First-principles data

CuHg2InSe4 [Cm], (001) surface, ending in half a plane of Cu over Se by r2SCAN+rVV10 -> work function 6.06 eV
Sc3GeS2 (0 0 1) [Immm, #71], outermost layer ScS, subsurface ScGe by r2SCAN -> work function 2.62 eV